With r2SCAN+U, we obtain for Cs$_2$PuBr$_4$Cl$_2$ (#12) an E above hull of 8 meV atom⁻¹ and a crystallographic density D$_x$ of 4.53 g/cm^3.

With r2SCAN+U+rVV10, we obtain for RbNiScCl6 (P312) an E above hull of 35 meV atom⁻¹ and a crystallographic density D$_x$ of 2.64 g/cm^3.

With DFT-r2SCAN, we obtain for Y$_2$S$_6$O$_{21}$ (#2) an E above hull of 0.0 meV atom⁻¹, an atomisation energy per atom of 4.82 eV/atom and a crystallographic density D$_x$ of 3.11 g/cm^3.

With r2SCAN+rVV10, we obtain for C$_{10}$H$_{13}$BrO$_2$ (#4) an E above hull of 193 meV atom⁻¹, an atomisation energy per atom of 4.60 eV/atom and a crystallographic density D$_x$ of 1.74 g/cm^3.

Calculations on CoV$_3$O$_8$ (#1) with r2SCAN+U yield an E above hull of 47 meV atom⁻¹ and a crystallographic density D$_x$ of 4.08 g/cm^3.

With r2SCAN+rVV10, we obtain for TlBa$_2$InI$_6$ (#146) an E above hull of 96 meV atom⁻¹, an atomisation energy per atom of 3.23 eV/atom, a crystallographic density D$_x$ of 4.51 g/cm^3 and a formation energy with SOC of -1.380 eV/atom.

With r2SCAN+rVV10, we obtain for RbLuMnTe$_3$ (#63) an E above hull of 0.0 meV atom⁻¹, an atomisation energy per atom of 3.98 eV/atom, a crystallographic density D$_x$ of 5.80 g/cm^3 and a formation energy with SOC of -1.243 eV/atom.

Calculations on (HCl)(HI) (#8) with r2SCAN+rVV10 yield an E above hull of 19 meV atom⁻¹, an atomisation energy per atom of 2.16 eV/atom, a crystallographic density D$_x$ of 2.86 g/cm^3 and a formation energy with SOC of -0.292 eV/atom.

With r2SCAN+U+rVV10, we obtain for K$_3$Tl$_3$CrBr$_8$ (#12) an E above hull of 48 meV atom⁻¹, a crystallographic density D$_x$ of 4.32 g/cm^3 and a formation energy with SOC of -1.287 eV/atom.

With r2SCAN+U, we obtain for Na$_3$V(CO$_3$)(PO$_4$) (#11) an E above hull of 32 meV atom⁻¹ and a crystallographic density D$_x$ of 2.97 g/cm^3.

Calculations on Cs$_2$CeHo$_2$Se$_6$ (#12) with r2SCAN+rVV10 (remark: 4f levels left out) yield an E above hull of 20 meV atom⁻¹ and a crystallographic density D$_x$ of 5.31 g/cm^3.

Calculations on Rb$_5$RuO$_4$F$_2$ (#38) with DFT-r2SCAN yield an E above hull of 49 meV atom⁻¹, an atomisation energy per atom of 3.80 eV/atom and a crystallographic density D$_x$ of 3.94 g/cm^3.

With r2SCAN+rVV10, we obtain for Rb2BaPbSb2 (Pmc21) an E above hull of 0.0 meV atom⁻¹, an atomisation energy per atom of 2.83 eV/atom, a crystallographic density D$_x$ of 5.22 g/cm^3 and a formation energy with SOC of -0.733 eV/atom.

With r2SCAN+rVV10, we obtain for Nd$_2$(C$_3$H$_2$O$_6$)$_3$·6H$_2$O (#155) (remark: 4f levels left out) an E above hull of 69 meV atom⁻¹ and a crystallographic density D$_x$ of 2.37 g/cm^3.

Calculations on RbIrPoO$_6$ (#149) with DFT-r2SCAN yield an E above hull of 36 meV atom⁻¹, an atomisation energy per atom of 4.01 eV/atom, a crystallographic density D$_x$ of 6.03 g/cm^3 and a formation energy with SOC of -0.929 eV/atom.

With r2SCAN+rVV10, we obtain for Sr$_3$SnBr$_8$ (#21) an E above hull of 80 meV atom⁻¹, an atomisation energy per atom of 3.71 eV/atom, a crystallographic density D$_x$ of 3.61 g/cm^3 and a formation energy with SOC of -1.940 eV/atom.